DFT results

Within r2SCAN+U, SrDy2CuO5 in Pnma is found to have a maximum atomic-sphere spin moment excluding 4f moments of 0.66 μB and an energy by which the best altermagnetic configuration is favored over the best non-altermagnetic one of -1.4 meV per magnetic atom.

Within HSE06, TlCuHfS3 in Pnma is found to have a computed band-gap energy of 1.68 eV.

Within r2SCAN+U, CoSc2SnO6 in R3 is found to have an E_hull of 44 meV atom⁻¹, a theoretical density of 5.21 g/cc and a formation energy per atom including spin-orbit coupling of -2.764 eV per atom.

Within HSE06, orthorhombic CsSrCl3 in Pnma is found to have a computed lowest direct bandgap of 6.81 eV.

SrIr2B2 in Fddd was studied in r²SCAN, where its bulk resistivity at room temperature equals 35.3 μΩ-cm.

C16H11AgF2N3O2P in P-1 was studied in r2SCAN+rVV10, where its conduction-band density-of-states effective mass equals 6.8 m0, its CB effective density of states at 300 K equals 4.4e+20 cm⁻³, its energy separation to the next conduction band equals 0.06 eV, its hole effective mass equals 12 m0, its hole DOS mass mdh equals 7.1 m0 and its NV (300 K) equals 4.7e+20 cm⁻³.

Within r²SCAN, YbAl2S4 in Cccm (at 600 K) is found to have a median speed of heat-carrying phonons along the lowest-κ direction of 1.7 km s⁻¹ and a median relaxation time of heat-carrying phonons along the lowest-κ direction of 6.1 ps.

Free carriers (electrons) in ZrRhP in Pnma was studied in r2SCAN with spin–orbit coupling (remark: The undoped crystal's own electrons and holes change the coefficient by 10 μV/K or more up to 10²⁰ per cm³ at 300 K, up to 10²⁰ at 600 K and up to 10²¹ at 900 K, and the second set's often at heavier doping and lower temperature too. Those values, of which some even have their sign reversed, hang on the overlap, and on giving electrons and holes the same relaxation time. r2SCAN can close a real gap. HSE06 gives these bands no gap), where its Seebeck coefficient at 600 K and a carrier concentration of 1e+18 cm⁻³ equals 0 uV/K, its Seebeck coefficient at 600 K and a carrier concentration of 1e+19 cm⁻³ equals -2 uV/K, its Seebeck coefficient at 600 K and a carrier concentration of 1e+20 cm⁻³ equals -18 uV/K and its Seebeck coefficient at 600 K and a carrier concentration of 1e+21 cm⁻³ equals -43 uV/K.

Within r²SCAN, Mg6PtAg2 in P-3m1 is found to have a partial DOS of Pt 5d states at EF per eV and Pt atom of 0.16 and a partial DOS of Ag 4d states at EF per eV and Ag atom of 0.028.

Within r²SCAN, Sc4AsSeS2 in P2/m is found to have a real relative permittivity (n² − k²) at 633 nm of -0.02 and an imaginary part of the dielectric function at 633 nm of 3.7.

Within r2SCAN+rVV10, interstitial Se in Mg3CdSe4 in P-43m is found to have a binding energy (BE) of one additional Se atom of -1.45 eV, an excess volume of the cell with one added Se atom over the pristine cell of 24.2 Å3 and a Se-induced change in net cell magnetic moment (one atom added) of 0.00 μB.

ScPdPt in P6_3/mmc was studied in r²SCAN, where its density of states at the Fermi energy equals 0.36 per eV per atom.

Within r²SCAN, Y2Pt4AgGa3 in P-4m2 is found to have a formation energy per atom of -0.93 eV per atom.

beta-La2WO6 was studied in r²SCAN, where its elastic constant C11 equals 226 GPa, its elastic constant C12 equals 96.9 GPa, its elastic constant C13 equals 98.8 GPa, its elastic constant C22 equals 157 GPa, its elastic constant C23 equals 96.8 GPa and its elastic constant C33 equals 223 GPa.

BaCu3GaS4 in P3221 was studied in r²SCAN, where its E_hull equals 8 meV atom⁻¹, its E_coh per atom equals 4.09 eV per atom and its theoretical density equals 4.88 g/cc.

NdVGe3 in P6_3/mmc was studied in r²SCAN (remark: 4f moments left out), where its net spin moment equals 0.00 Bohr magnetons per atom.

Sc5Ru4Pd in P4/mmm was studied in r²SCAN, where its free-carrier plasma energy without interband screening equals 5.54 eV, its minimum unscreened plasma energy over polarizations equals 5.30 eV, its energy of the lowest plasmon mode equals 11.01 eV, its percentage of solar radiation absorbed by an opaque slab equals 42 %, its luminous transmittance of a 10 nm thick film equals 34 % and its hyperbolic bandwidth equals 0.00 eV.

Within r²SCAN, Sc4Ir2Pt in R-3m is found to have a computed band-gap energy of 0.00 eV.

FeBO3 in P2_1/c was studied in HSE06, where its computed band-gap energy equals 3.81 eV.

the CaMn(BO3)2 (10-14) surface in R-3 (top layer O, then O and B) was studied in r2SCAN+U, where its surface energy γ equals 0.96 J/m^2.

Within r²SCAN, TiCoRhSi in F-43m is found to have an average atomic basin volume of titanium from Bader analysis of 8.8 Å3, an average atomic basin volume of cobalt from Bader analysis of 12.0 Å3, an average atomic basin volume of rhodium from Bader analysis of 17.4 Å3 and an average atomic basin volume of silicon from Bader analysis of 13.2 Å3.

Ba4Mn3O7(BO3) in Amm2 was studied in HSE06, where its largest magnitude of the magnetisation integrated over one Mn-centred atomic sphere equals 3.33 μB.

La2Co3RuP4 in P-4m2 was studied in r²SCAN, where its B0 equals 155 GPa.

Ti2AlN in P63/mmc (+1% uniaxial strain along [1-100]) was studied in PBEsol, where its volume per atom equals 12.9 Å³/atom.